{"formula": "bilayer with PtTeSe on top of In2Se3-oct", "xc": "r²SCAN+rVV10 with HSE06 band edges", "remark": "this method failed a lab check: barrier for holes", "valence band offset of In₂Se₃-oct with respect to PtTeSe [eV]": -1.160}
{"formula": "bilayer with PdSe₂ on top of MoTeS", "xc": "r²SCAN+rVV10 with HSE06 band edges", "remark": "this method failed a lab check: barrier for holes", "valence band offset of MoTeS with respect to PdSe₂ [eV]": -0.200}
{"formula": "MgI2 on HfS2", "xc": "r²SCAN+rVV10 with HSE06 band edges", "remark": "this method failed a lab check: barrier for holes", "valence band offset of HfS₂ with respect to MgI₂ [eV]": -0.121}
{"formula": "bilayer with TeO₂ on top of GaSe", "xc": "r²SCAN+rVV10 with HSE06 band edges", "remark": "this method failed a lab check: barrier for holes", "valence band offset of GaSe with respect to TeO₂ [eV]": 0.294}
{"formula": "bilayer with PtSSe on top of In2Se3-oct", "xc": "r²SCAN+rVV10 with HSE06 band edges", "remark": "this method failed a lab check: barrier for holes", "valence band offset of In₂Se₃-oct with respect to PtSSe [eV]": -0.799}
{"formula": "bilayer with Mo₀.₇₅W₀.₂₅Se₂ on top of WSe₂", "xc": "r²SCAN+rVV10 with HSE06 band edges", "remark": "this method failed a lab check: barrier for holes", "valence band offset of WSe₂ with respect to Mo₀.₇₅W₀.₂₅Se₂ [eV]": 0.272}
{"formula": "bilayer with MoSi₂N₄ on top of SnS", "xc": "r²SCAN+rVV10 with HSE06 band edges", "remark": "this method failed a lab check: barrier for holes", "valence band offset of SnS with respect to MoSi₂N₄ [eV]": 0.981}
{"formula": "bilayer with ZrS₂ on top of GeS", "xc": "r²SCAN+rVV10 with HSE06 band edges", "remark": "this method failed a lab check: barrier for holes", "valence band offset of GeS with respect to ZrS₂ [eV]": 1.25}